Calculated properties

| Compound | Space group | Functional | Result |
|---|---|---|---|
| TiMnIrSi | F4̄3m | r2SCAN | rms displacement along one axis at 298 K (Ti) 0.054 Å; rms displacement along one axis at 298 K (Mn) 0.054 Å; rms displacement along one axis at 298 K (Ir) 0.050 Å; rms displacement along one axis at 298 K (Si) 0.063 Å |
| Ge₅Te₆ | R3̄m | r2SCAN+rVV10 | rms displacement along one axis at 298 K (Ge) 0.123 Å; rms displacement along one axis at 298 K (Te) 0.104 Å |
| LiSrN | P4₂/mmc | r2SCAN | rms displacement along one axis at 298 K (Li) 0.120 Å; rms displacement along one axis at 298 K (Sr) 0.090 Å; rms displacement along one axis at 298 K (N) 0.101 Å |
| terbium(III) arsenate | I4₁/amd | r2SCAN | rms displacement along one axis at 298 K (Tb) 0.065 Å; rms displacement along one axis at 298 K (As) 0.063 Å; rms displacement along one axis at 298 K (O) 0.091 Å |
| CsBiSiS₄ | P2₁/c | r2SCAN+rVV10 | rms displacement along one axis at 298 K (Cs) 0.170 Å; rms displacement along one axis at 298 K (Bi) 0.124 Å; rms displacement along one axis at 298 K (Si) 0.112 Å; rms displacement along one axis at 298 K (S) 0.128 Å |
| Zr₂FePdBi₂ | I4̄2d | r2SCAN | rms displacement along one axis at 298 K (Zr) 0.073 Å; rms displacement along one axis at 298 K (Fe) 0.072 Å; rms displacement along one axis at 298 K (Pd) 0.072 Å; rms displacement along one axis at 298 K (Bi) 0.071 Å |
| lithium nickelate | C2/m | r2SCAN+U | rms displacement along one axis at 298 K (Li) 0.112 Å; rms displacement along one axis at 298 K (Ni) 0.057 Å; rms displacement along one axis at 298 K (O) 0.071 Å |
| VAsO₄ | P2₁/c | r2SCAN | rms displacement along one axis at 298 K (V) 0.074 Å; rms displacement along one axis at 298 K (As) 0.069 Å; rms displacement along one axis at 298 K (O) 0.096 Å |
| Na₂Zn(PO₄)(OH) | P2₁/c | r2SCAN | rms displacement along one axis at 298 K (Na) 0.133 Å; rms displacement along one axis at 298 K (Zn) 0.100 Å; rms displacement along one axis at 298 K (H) 0.156 Å; rms displacement along one axis at 298 K (P) 0.089 Å; rms displacement along one axis at 298 K (O) 0.121 Å |
| Ba₂VS₃F₂ | Pnma | r2SCAN | rms displacement along one axis at 298 K (Ba) 0.098 Å; rms displacement along one axis at 298 K (V) 0.101 Å; rms displacement along one axis at 298 K (S) 0.117 Å; rms displacement along one axis at 298 K (F) 0.115 Å |
| MgCdSe2 | Pmc21 | r2SCAN+rVV10 | rms displacement along one axis at 298 K (Mg) 0.138 Å; rms displacement along one axis at 298 K (Cd) 0.148 Å; rms displacement along one axis at 298 K (Se) 0.130 Å |
| Cu₂MnGeS₄ | I4̄2m | r2SCAN | rms displacement along one axis at 298 K (Cu) 0.125 Å; rms displacement along one axis at 298 K (Mn) 0.112 Å; rms displacement along one axis at 298 K (Ge) 0.088 Å; rms displacement along one axis at 298 K (S) 0.097 Å |